| formula | symmetry | method | result |
|---|---|---|---|
| ordered Mg$_{0.75}$Zn$_{0.25}$O | Pm$\bar{3}$m | DFT (r2SCAN) | unit cell volume 75.28 Å³; number of atoms in the cell 8 |
| As$_{3}$CdGeIn | Cm | r2SCAN+rVV10 | unit-cell volume (12 atoms) 313.4 Å³ |
| Ca$_{2}$PSb$_{2}$Sc$_{2}$ | I4/mmm | MACE-MPA-0 (machine-learned potential) | cell volume 383.0 Å³; number of formula units Z 2 |
| In2ZrN2S2 | P-6m2 | SevenNet-l3i5 (machine-learned potential) | unit cell volume 126.4 Å³; number of formula units Z 1 |